Computed values

Compound, Symmetry, System, Theory, Result
NaNd2IrO6, P21/c, "(010) surface, ending in O over O", r²SCAN, surface energy γ 1.35 J m⁻²
TeO3, Pnna, at 300 K, r²SCAN, phononic part of the thermal conductivity for heat flow along the crystallographic a axis 26 W m⁻¹ K⁻¹; b-axis lattice thermal conductivity 19 W m⁻¹ K⁻¹; lattice thermal conductivity along [001] 21 W m⁻¹ K⁻¹